First-principles data

## monoclinic phosphoric acid [P2_1/c]
r2SCAN0 results
energy of formation: -1.66 eV/atom
measured: formation enthalpy -1279 kJ/mol (monoclinic)

## La6Ga2Bi [Immm]
r2SCAN meta-GGA results
volume: 32.6 Å³/atom

## orthorhombic intermetallic ScZnAl2 [Ama2]
r2SCAN meta-GGA results
quadrupole coupling size (Zn): 5.98 MHz
highest NQR line (Zn): 1.68 MHz

## CaAlTaO5 [P21/c]
r2SCAN shifted to the HSE06 gap results
refractive index at long wavelengths: 1.87
electronic permittivity: 3.51
refractive index at 589 nm: 1.91
birefringence at long wavelengths: 0.013
birefringence at 589 nm: 0.019
Abbe number: 39